| crystal | symmetry | theory | result | observed |
|---|---|---|---|---|
| Mg(ClO$_4$)$_2$ | P2$_1$/c | r2SCAN meta-GGA | mass per unit volume 2.50 g/cc; decomposition energy ΔE$_d$ (compound minus competing phases) 84 meV per atom; cohesion energy 2.98 eV/atom | density 2.6 g/cm³ (anhydrous) |
| InI | Cmcm | GGA-PBEsol | minimum optical phonon frequency ω$_{min}$ at the Γ point (imaginary modes negative) 24.65 cm^-1 | - |
| TlF | Fm$\bar{3}$m | GGA-PBE | calculated E$_g$ 2.25 eV | - |
| TiHfC2 | I41/amd | GGA-PBEsol | mass per unit volume 9.347 g/cc; mean NN distance 2.198 Å; a-axis lattice constant 4.470 Å; lattice parameter c 8.906 Å; Hf-site bond length averaged over the 6 nearest neighbours 2.246 Å | - |
| layered LiRhO$_2$ | - | r2SCAN meta-GGA | pressure coefficient of the highest zone-center phonon frequency 3.62 cm⁻¹ per GPa; Grüneisen constant of the highest-wavenumber vibration at the Brillouin zone centre 0.89; dω/dP of the highest Raman-active mode 3.62 cm⁻¹ per GPa; minimum Grüneisen parameter of zone-center modes above 50 cm⁻¹ 0.38; bulk modulus under hydrostatic pressure 129 GPa; maximum zone-center phonon frequency without the nonanalytic correction 523 cm^-1 | - |
| SrCd$_2$In$_2$ | I4/mmm | r2SCAN meta-GGA | magnetic moment per atom 0.00 μ_B/atom | - |
| CsCrO2 | I-42d | HSE06 hybrid DFT | calculated E$_g$ 1.17 eV | - |
| Ru2FeGa | Fm-3m | r2SCAN meta-GGA | energetic preference for ferromagnetism over the lowest-lying alternative ordering -44 meV per magnetic atom | - |
| ZrPt | Cmcm | DFT-LDA | mass per unit volume 12.98 g/cc; electronic density of states at the Fermi level N(E$_F$) 0.39 per eV per atom | - |
| K$_2$SiF$_6$ | R$\bar{3}$m | an estimate of Eu²⁺'s light (r2SCAN+U ΔSCF and a learned potential's force constants, scaled to measurement) | estimated Eu²⁺ 5d–4f emission energy 3.61 eV | - |
| face-centered cubic Li | - | r2SCAN meta-GGA | EPC constant λ 0.371; electron mean free path at 300 K 11.91 nm | Li (phase not stated): electron–phonon coupling constant 0.45 (point-contact (transport-like) lambda, free-electron model, point-contact spectroscopy) |
| Ba2NF | R-3m | SevenNet-l3i5 (machine-learned potential) | mean atomic volume 23.9 Å3/atom | - |
| WSe$_2$ with Nb impurities at 10^20.56 cm⁻³, grown at 800 °C under conditions corresponding to 0.3 on a scale from anion-poor (0) to anion-rich (1) | - | HSE06 defect energies with mass action | log10 of the hole concentration in cm⁻³ 20.56; supersaturation (μ − μ$_{sat}$) -0.132 eV | - |
| cristobalite-type BAsO4 | I-4 | PBE0@PBE | calculated direct band gap 7.970 eV | - |
| Ag$_4$PbP$_{10}$ | R3m | r2SCAN meta-GGA | formation energy per atom -0.07 eV/atom | - |
| Li$_2$SnO$_2$ | P$\bar{3}$m1 | CHGNet 0.3.0 (machine-learned potential) | K$_0$ 82 GPa | - |